DFT results

With MACE-MPA-0 (machine-learned potential), we obtain for Cu5Al [F-43m] a unit-cell volume of 312.2 Å³ and a number of formula units Z of 4.
Calculations on Ta2Nb2VC5 [Imm2] with PET-OMat-S (machine-learned potential) yield a volume of the unit cell (Z = 2) of 218.8 Å³ and a volume per atom of 10.94 Å³.
Calculations on CaS₃ [Aea2] with WC yield a unit cell volume of 341.0 Å³ and a number of atoms in the cell of 16.
With r2SCAN+U, we obtain for NaFe₃O₅ [Pnnm] a volume of the conventional unit cell (Z = 4) of 389.9 Å³.
With DFT (r2SCAN), we obtain for Nb₃MoC₄ [I4/mmm] a unit cell volume (16 atoms) of 176.3 Å³.
Calculations on KCl₃ [R3̄m] with DFT (LDA) yield a volume of the conventional unit cell (hexagonal axes, Z = 3) of 423.5 Å³.
Calculations on CsNaHI [P4mm] with DFT (r2SCAN) yield a unit cell volume of 149.0 Å³, a number of formula units Z of 1 and a volume per atom of 37.24 Å³.
Calculations on PrZnSn [P6₃/mmc] with DFT (r2SCAN) yield a unit-cell volume (12 atoms) of 303.4 Å³.
Calculations on Ge₂Sb₄SeTe₇ [Cm] with DFT (LDA) yield a unit cell volume of 812.9 Å³ and a number of formula units Z of 2.
With DFT (r2SCAN), we obtain for Be₅Sb₂Te₄ [I4₁/amd] a unit-cell volume (Z = 4) of 1040 Å³.
Calculations on MgZnSe₂ [R3̄m] with DFT-PBEsol yield a cell volume (hexagonal axes) of 231.7 Å³ and a number of formula units Z of 3.
Calculations on C [Fd-3m] with r2SCAN+rVV10 yield a unit cell volume (8 atoms) of 45.15 Å³ and a volume per atom of 5.644 Å³.
Calculations on Sc₄ZrRu₅ [P4/mmm] with MACE-MPA-0 (machine-learned potential) yield a volume of the unit cell of 168.6 Å³ and a number of formula units Z of 1.
With DFT (r2SCAN), we obtain for Sc6IrPt5 [Cmmm] a unit cell volume of 420.7 Å³ and a number of formula units Z of 2.
With GFN1-xTB (tight binding), we obtain for Ga₃Al₂AsNP₃ [C222₁] a unit cell volume of 795.3 Å³, a number of formula units Z of 4 and a volume per atom of 19.88 Å³.
Calculations on B1 ScN with DFT-PBEsol yield a unit cell volume of 88.99 Å³, a number of formula units Z of 4 and a volume per atom of 11.12 Å³.
Calculations on Ba2Sc2SnS6 [P-1] with DFT (r2SCAN) yield a volume of the conventional unit cell (Z = 2) of 567.4 Å³.
Calculations on CaNi₃ [R3̄m] with r2SCAN+rVV10 yield a unit cell volume (hexagonal axes, Z = 9) of 504.0 Å³.
Calculations on NbSi [Cmcm] with MACE-MPA-0 (machine-learned potential) yield a conventional cell volume (Z = 4) of 121.2 Å³.
Calculations on half-Heusler TiPtSn with DFT (r2SCAN) yield a cell volume V (Z = 4) of 237.7 Å³.
With PET-OMat-S (machine-learned potential), we obtain for Ti₂Ta₂AgCu₅ [P4mm] a volume of the unit cell of 148.3 Å³ and a number of atoms in the cell of 10.
With PBE+U, we obtain for Ba₂FeSbO₆ [Cmmm] a conventional cell volume of 554.0 Å³, a number of formula units Z of 4 and a volume per atom of 13.85 Å³.
Calculations on Er₁₀ZrCoNi₇Bi₁₁ [P1] with r2SCAN+rVV10 yield a volume of the conventional unit cell of 692.4 Å³, a number of atoms in the cell of 30 and a volume per atom of 23.08 Å³.
Calculations on AuGaSSe [R3m] with r2SCAN+D4 yield a conventional cell volume (hexagonal axes) of 570.5 Å³ and a number of formula units Z of 6.